CsNaTlAs in Imm2, no. 44
functional: r2SCAN+rVV10
cell volume: 291.8 Å³
number of atoms in the cell: 8
volume per atom: 36.48 Å³

FeMn$_2$Pt$_2$Ni$_4$ in Immm, no. 71
functional: MACE-MPA-0 (machine-learned potential)
remark: not the ground state
cell volume (18 atoms): 229.6 Å³